DFT results

| formula | space group | theory | remark | total magnetic moment per formula unit [μB] |
|---|---|---|---|---|
| In4SnBi4 | #87 | r2SCAN+rVV10 | - | 0.00 |
| GdYbCd2 | #225 | r2SCAN | - | 0.00 |
| CsY2Te3 | #187 | r2SCAN+rVV10 | the magnetic order is undecided | 0.28 |
| TaTeSe | #8 | r2SCAN+D4 | - | 0.00 |
| In2GeTe4 | #11 | r2SCAN+rVV10 | - | 0.00 |
| Tc3Ge | #194 | r2SCAN | the magnetic order is undecided | 0.00 |
| LiMgCuAl | F-43m | r2SCAN | - | 0.00 |
| MnZnCd2In3 | #12 | vdW-DF | another spin order may be lower | 3.51 |
| Co7Au | Fm-3m | LDA (VWN) | another spin order may be lower | 11.41 |
| H12CuSnN2O6 | #2 | vdW-DF-C09 | other calculations of this phase find no net moment | 1.00 |
| HfSiTe4 | #36 | r2SCAN+rVV10 | - | 0.00 |
| Cs2TlCoICl5 | I4/mmm | r2SCAN+rVV10 | - | 0.00 |
| monoclinic W18O49 | - | revPBE+D3 | - | 0.00 |
| Mn2Co4GaSn | R-3m | r2SCAN | - | 9.58 |
| TaMoS4 | #6 | r2SCAN+rVV10 | - | 0.00 |
| AgNiVO4 | Pnma | PBE+U | - | 0.00 |
| Na2AgBr3 | #164 | optB86b-vdW | - | 0.00 |
| Hf3VRh4 | #139 | HISS | another spin order may be lower | 2.87 |
| LiSrP | P63/mmc | r2SCAN+rVV10 | - | 0.00 |
| HoCd | #221 | r2SCAN | 4f moments left out | 0.00 |
| LaSiC6 | #191 | r2SCAN+D4 | - | 0.00 |
| Mo2MnB2 | #127 | r2SCAN | - | 0.00 |
| Mg2Fe2Tc2O9 | #165 | HSE06 | - | 0.00 |
| garnet Y3Fe3Sc2O12 | - | r2SCAN+U | - | 0.00 |